Calculated properties

[r²SCANh] orthorhombic CuZn₂₃O₂₄ [Cmmm]: theoretical band gap = 2.06 eV
[r²SCAN] orthorhombic CuGa₄ [Cmmm]: C44 = 1.4 GPa, C55 = 34.8 GPa, C66 = 22.5 GPa
[HSE06 + SOC] monoclinic NaSb [P2₁/c]: intrinsic thermopower at 600 K = -312 μV/K, intrinsic thermopower at 900 K = -222 μV/K
[r²SCAN] cubic La₂₁Fe₈Sn₇C₁₂ [Fm-3m]: average Bader volume of La = 24.7 Å3, average Bader volume of Fe = 13.7 Å3, average Bader volume of Sn = 46.1 Å3, average Bader volume of C = 15.3 Å3
[SevenNet-l3i5 (machine-learned potential)] MnRu2Al3 [P4/mmm]: c44 = 46.46 GPa, isotropic Poisson ratio (VRH) = 0.305, longitudinal acoustic velocity (polycrystalline average) = 5.279 km/s, v_t (polycrystal) = 2.796 km/s, Debye temperature from elastic constants = 387.5 K
[r²SCAN] Cr2ZrS4 [C2/m]: highest lattice vibrational frequency = 352 cm⁻¹, ⟨ω_ph⟩ = 222 cm⁻¹, Debye temperature from the first moment of the phonon density of states = 426 K, largest gap in the vibrational density of states (VDOS) = 0 cm⁻¹, zero-point energy (ZPE) = 41.3 meV per atom, c_v at 298 K = 0.487 kJ/(kg K)
[GGA-PBEsol] NbSTe [F-43m]: theoretical density = 5.860 g cm⁻³, average nearest-neighbour interatomic distance = 2.571 Å, lattice parameter a = 10.46 Å, mean distance d_avg of the 6 nearest atoms from the Nb site = 2.649 Å
[r²SCAN+rVV10 with HSE06 band edges] Pbcn Mo2C(101) on P3121 Te(10-10) (remark: this method failed a lab check: a barrier's change between two metals on one substrate): n-type barrier height = 0.291 eV, p-type barrier height = 0.121 eV
[r²SCAN] orthorhombic Ba₂Ag₅Al₅ [Amm2]: current spin polarization (I_maj − I_min)/(I_maj + I_min) = 0.00 %, minimum plasma frequency over all directions = 2.63 eV, intraband plasma frequency maximised over crystal directions = 2.80 eV, ρλ = 30.4 10⁻¹⁶ Ω m², ρλ along the best axis = 28.8 10⁻¹⁶ Ω m², (ρλ)_max (worst axis) = 32.1 10⁻¹⁶ Ω m²
[r²SCAN+rVV10] orthorhombic Ag₂HgSiSe₂S₂ [Pmn2₁]: volume = 23.6 Å^3/atom
[r²SCAN+U+rVV10] trigonal TlBiVBr₆ [P-31c]: average electron effective mass = 2.10 m₀
[r²SCAN] hexagonal ScZrMn₃Ga [P6₃mc]: theoretical density = 6.08 g cm⁻³, signed distance to the hull of all other phases (positive above) = 30 meV per atom, cohesion energy = 4.01 eV atom⁻¹, electronic DOS g(E_F) = 0.57 per eV per atom
[r²SCAN with HSE06 band edges] tetragonal SrSnO3 [I4/mcm], N on O's site, site 4a at 0 0 0.25: spectral width of the emission at room temperature (h⁺ capture, initial q = -1) = 0.61 eV
[r²SCAN+rVV10 with HSE06 band edges] trigonal ordered MoSe₁.₅S₀.₅ [P3m1], N on the Se site (NSe), Wyckoff site 1b, x = 1/3, y = 2/3, z = 0.87: (0/-) level relative to the valence band maximum = 0.22 eV, (0/-) level's depth below the conduction band minimum = 0.99 eV
[GGA-PBEsol] Sn5SSe3Te [R3m]: lowest zone-centre optic mode frequency (negative when imaginary) = 22.35 cm⁻¹
[r²SCAN] rhombohedral NiRhF₆ [R-3], in the ZnRhF₆ lattice: lowest zone-centre optic mode frequency (negative when imaginary) = 133.2 cm⁻¹
[r²SCAN] Sr2PdAu3Sn4 [P-4m2]: theoretical band gap in the presence of spin-orbit coupling = 0.00 eV
[HSE06] (101) stannite-type silver zinc tin sulfide surface, terminated by a half-occupied layer of Zn over S, from the bulk band edges: surface EA = 4.83 eV
[r²SCAN] tetragonal AgGa₁₄Al [P4/mmm]: N_4d(E_F) of Ag in states/(eV·Ag atom) = 0.062, N_4s(E_F) of Ga in states/(eV·Ga atom) = 0.11, N_4p(E_F) of Ga in states/(eV·Ga atom) = 0.22, N_3p(E_F) of Al in states/(eV·Al atom) = 0.21
[r²SCAN+rVV10] (100) monoclinic CoCu₄Al₅ surface [C2/m], 5.0 Å slab (remark: doubtful: it includes the strain energy of another functional's geometry): surface formation energy = 1.98 J/m2
[r²SCAN] triclinic ordered W₀.₅Mo₀.₅ [P-1]: number of electrons in occupied 5d states per W atom = 4.9, occupied W 5d band centre relative to E_F = -3.15 eV, number of electrons in occupied 4d states per Mo atom = 5.2, occupied Mo 4d band centre relative to E_F = -3.05 eV
[r²SCAN+rVV10] Ag(001) on NiSi2(110) (fluorite structure): W_sep = 2.02 J/m2, work of adhesion (lesser of the work of separation and twice the metal surface energy) = 2.02 J/m2, θ_c = 56 °, equilibrium interface separation d_eq = 2.11 Å
[r²SCAN] (100) orthorhombic ZrPtGe surface [Pnma]: work function Φ = 3.01 eV
[r²SCAN] (111) cubic Li₃Pd surface [Fm-3m]: work function Φ = 2.93 eV
[r²SCAN] orthorhombic KAgF₃ (potassium trifluoroargentate(II)) [Pnma]: number of electrons in occupied 3p states per K atom = 6.0, normalized first moment of the occupied K 3p projected density of states about the VBM = -11.77 eV, number of electrons in occupied 4d states per Ag atom = 9.3, normalized first moment of the occupied Ag 4d projected density of states about the VBM = -2.97 eV, number of electrons in occupied 2p states per F atom = 5.7, normalized first moment of the occupied F 2p projected density of states about the VBM = -3.61 eV
[r²SCAN] Sr2P2S6 [P21/c]: hole effective mass at 8° from the a axis = 1.4 m₀, valence-band hole effective mass at an angle of 8° to the reciprocal axis c* = 3.0 m₀, hole effective mass along b = 4.0 m₀
[AMSET (on r²SCAN's bands)] monoclinic LaGaTe₂ [P2₁/m]: photodiode electron mobility μ_n = 58.0 cm² V⁻¹ s⁻¹, hole drift mobility in the photodiode = 94.1 cm² V⁻¹ s⁻¹
[r²SCAN] CuPtWO6 [Pc], at 300 K: lattice thermal conductivity κ_L = 8.0 W/mK, κ_lat without phonon-isotope scattering = 8.1 W/mK, lattice thermal conductivity κ_L for 100 nm grains = 5.1 W/mK, thermal diffusivity due to phonons = 2.8 mm²/s, volumetric specific heat at constant volume = 2.83 MJ/(m³ K), mode-heat-capacity-weighted average anharmonic linewidth as a percentage of frequency = 1.4
[r²SCAN] cubic ScTiFe₄ [F-43m]: enthalpy of formation = -0.21 eV atom⁻¹
[r²SCAN] Hf3S4 [Cmmm]: number of electrons in occupied 5d states per Hf atom = 3.1, number of electrons in occupied 3p states per S atom = 4.5, occupied S 3p band centre relative to E_F = -5.55 eV
[r²SCAN, for the best-conducting or the mean polarisation] orthorhombic Cs₇GaAs₂ [Immm], wavelength: 555, thickness: 200: lowest plasmon energy for the electric field along the most conductive direction or averaged over directions = 1.57 eV
[HSE06 + SOC] tetragonal Ag₂MgSnTe₄ [I-4]: intrinsic σ/τ along the a axis at 600 K = 0.00052 ×10¹⁸ per Ω m s, intrinsic σ/τ along the a axis at 900 K = 0.020 ×10¹⁸ per Ω m s, σ_c/τ (undoped, 600 K) = 0.00047 ×10¹⁸ per Ω m s, σ_c/τ (undoped, 900 K) = 0.017 ×10¹⁸ per Ω m s